Simulation summary

orthorhombic PdPtSi₂ (Pmn2₁, #31) by DFT-r2SCAN → density 9.95 g/cm³, energy above competing phases -4 meV/atom, cohesive energy 5.39 eV/atom, states at Fermi level 0.23 per eV per atom
Cd2Ru2O7 (Fd-3m) by DFT-r2SCAN → density 6.88 g/cm³, energy above competing phases -99 meV/atom, cohesive energy 4.36 eV/atom
CeTeCl (P4/nmm) by r2SCAN+rVV10 → density 6.07 g/cm³
monoclinic AgHf₈Ti₁₅O₄₈ (Cm, #8) by DFT-r2SCAN → density 6.04 g/cm³, energy above competing phases 68 meV/atom, cohesive energy 6.90 eV/atom
Sr2AgIn3Sn4 (P-4m2) by DFT-r2SCAN → density 6.21 g/cm³
tetragonal Sr₂SnSb₄ (P4̄m2, #115) by r2SCAN+rVV10 → density 5.72 g/cm³
tetragonal Sc₃Ir₂Cu (P4/mmm, #123) by DFT-r2SCAN → density 9.624 g/cm³, mean distance to the nearest neighbour 2.780 Å, lattice constant a 3.175 Å, lattice constant c 9.976 Å, mean distance from the Cu site to its 14 nearest neighbours 2.993 Å
MnP-type FeAs by r2SCAN+rVV10 → density 7.87 g/cm³, cohesive energy 4.13 eV/atom, states at Fermi level 0.076 per eV per atom; vs experiment: density = 7.83 g/cm³
rock-salt NaBr (Fm-3m) by DFT-r2SCAN → density 3.24 g/cm³, cohesive energy 3.01 eV/atom; vs experiment: density = 3.2 g/cm³ (single crystal, 293 K), cohesive energy = 3 eV per atom (NaCl type)
monoclinic K₂MoO₄ (C2/m, #12) by DFT-r2SCAN → density 3.12 g/cm³, energy above competing phases -135 meV/atom, cohesive energy 4.95 eV/atom; vs experiment: density = 3.105 g/cm³ (monoclinic, X-ray powder diffraction)
laitakarite (Bi₄Se₃) (R3̄m, #166) by optB86b-vdW → density 8.34 g/cm³, states at Fermi level 0.06 per eV per atom
orthorhombic K₂GeAs₂ (Ibam, #72) by r2SCAN+rVV10 → density 3.31 g/cm³, energy above competing phases -25 meV/atom, cohesive energy 2.92 eV/atom
monoclinic Zn₃InSi (Pm, #6) by DFT-r2SCAN → density 6.23 g/cm³, energy above competing phases 53 meV/atom, cohesive energy 2.25 eV/atom, states at Fermi level 0.29 per eV per atom
cubic Ir₄Zn₃Al (Im3̄m, #229) by DFT-r2SCAN → density 15.27 g/cm³, energy above competing phases 44 meV/atom, cohesive energy 4.98 eV/atom, states at Fermi level 0.38 per eV per atom
orthorhombic Y₄Te₃I (Cmmm, #65) by r2SCAN+rVV10 → density 6.04 g/cm³, energy above competing phases 143 meV/atom, cohesive energy 4.60 eV/atom, states at Fermi level 0.54 per eV per atom
hexagonal Nb₂V₃Si (P6₃/mmc, #194) by DFT-r2SCAN → density 6.93 g/cm³, energy above competing phases 30 meV/atom, cohesive energy 5.62 eV/atom, states at Fermi level 0.82 per eV per atom
amorphous Si90B10 oxide by r2SCAN+rVV10 (remark: a learned potential made the glass) → density 2.159 g/cm³, Young's modulus 58.911 GPa, mean coordination of the cations 3.906, mean bond length 1.602 Å, formation energy -2.921 eV/atom
hexagonal TiMn₂AlC₂ (P6₃/mmc, #194) by DFT-r2SCAN → density 5.28 g/cm³
monoclinic Hf₃Ti₆CN₂ (C2/m, #12) by DFT-r2SCAN → density 7.923 g/cm³, mean distance to the nearest neighbour 2.118 Å, lattice constant a 7.655 Å, lattice constant b 8.543 Å, lattice constant c 5.540 Å, β of the conventional cell 93.38 °
orthorhombic Dy₂ZrS₅ (Pnma, #62) by DFT-HSE06 → density 5.95 g/cm³, energy above competing phases -1 meV/atom
cobalt-niobium-silicon amorphous alloy (75 at.% Co, 10 at.% Nb and 15 at.% Si) by DFT-r2SCAN (remark: a learned potential made the glass) → density 8.248 g/cm³, mean coordination 12.4, mean bond length 2.551 Å, formation energy -0.0550 eV/atom
orthorhombic Cd₅Se₃Te₂ (Imm2, #44) by DFT-r2SCAN → density 5.598 g/cm³, lattice constant a 4.463 Å, lattice constant c 6.286 Å, mean distance from the Cd site to its 4 nearest neighbours 2.731 Å
tetragonal Pt₄BeZn₃ (P4/mmm, #123) by DFT-r2SCAN → density 15.20 g/cm³, energy above competing phases 3 meV/atom, cohesive energy 4.53 eV/atom, states at Fermi level 0.20 per eV per atom
ScInSb2 (P3m1) by r2SCAN+rVV10 → density 5.65 g/cm³, energy above competing phases 69 meV/atom, cohesive energy 3.71 eV/atom, states at Fermi level 0.16 per eV per atom